CaKCO<sub>3</sub>F (P-6m2) by GGA-PBE → cell volume V (Z = 1) 104.2 Å³
SnBeO<sub>3</sub> (R-3c) by HSE → cell volume (hexagonal axes) 300.9 Å³, number of formula units Z 6, volume per atom 10.03 Å³
CaGd2O4 (Fd-3m) by r²SCAN → cell volume V 922.3 Å³, number of formula units Z 8, volume per atom 16.47 Å³
Sn<sub>2</sub>ZnBeAs<sub>4</sub> (I-42m) by r²SCAN → volume of the conventional unit cell (16 atoms) 380.0 Å³
Au<sub>3</sub>AsS<sub>4</sub> (I-42m) by GGA-PBEsol → unit cell volume 347.5 Å³, number of atoms in the cell 16
Al<sub>2</sub>Os (I4/mmm) by OFR2 → unit cell volume (6 atoms) 82.38 Å³
Sc5Ga3N8 (C222) by r²SCAN → volume of the conventional unit cell 345.3 Å³, number of atoms in the cell 32
orthorhombic Cu2GeSe3 (Imm2) by r²SCAN → cell volume V 259.0 Å³, number of formula units Z 2
Ni<sub>2</sub>Ge (P6<sub>3</sub>/mmc) by GGA-PBEsol → unit cell volume 68.59 Å³, number of atoms in the cell 6
AlCu<sub>2</sub>Ti (F-43m) by SevenNet-0 (machine-learned potential) → unit cell volume (16 atoms) 220.4 Å³
Sc<sub>2</sub>Li<sub>4</sub>P<sub>3</sub>Cl (P-3m1) by r²SCAN → unit cell volume 179.1 Å³, number of atoms in the cell 10, volume per atom 17.91 Å³
Al<sub>2</sub>ZnNiBe<sub>2</sub> (Pm) by PET-OMat-S (machine-learned potential) → unit cell volume 159.0 Å³, number of atoms in the cell 12